Simulation summary

With r2SCAN+D3(BJ)-ATM, we obtain for BeMg2O3 (Imm2, #44) a conventional cell volume of 119.3 Å³ and a number of atoms in the cell of 12. Calculations on In6GaAs7 (R3m, #160) with PET-MAD-S 1.6 (machine-learned potential) yield a conventional cell volume (hexagonal axes, 42 atoms) of 1160 Å³. Calculations on YB4 (P4/mbm, #127) with B3LYP yield a conventional cell volume (Z = 4) of 204.2 Å³ and a volume per atom of 10.21 Å³. Calculations on ReB3 (R-3m, #166) with vdW-DF3-opt2 yield a conventional cell volume (hexagonal axes, 24 atoms) of 217.7 Å³. With AM05, we obtain for La2Rh4FeBi3 (P-4m2, #115) (remark: not the ground state) a conventional cell volume (10 atoms) of 213.6 Å³. Calculations on TiSi2O6 (C222) with LDA yield a conventional cell volume of 278.3 Å³ and a number of formula units Z of 2. With r²SCAN, we obtain for AuScO (P-1, #2) a conventional cell volume (36 atoms) of 563.8 Å³. Calculations on YRu6P4 (P-6m2, #187) with r²SCAN yield a conventional cell volume (11 atoms) of 153.3 Å³. With GGA-PBEsol, we obtain for ZrCoGe (Pnma) a conventional cell volume of 180.4 Å³ and a number of atoms in the cell of 12. Calculations on BaAl2O4 (P6322, #182) with LDA yield a conventional cell volume (Z = 2) of 200.9 Å³. With HSE06, we obtain for cubic perovskite AgNiF3 a conventional cell volume (Z = 1) of 63.05 Å³. With EAM (force field), we obtain for NiPd5 (Cmmm) a conventional cell volume of 171.0 Å³ and a number of formula units Z of 2.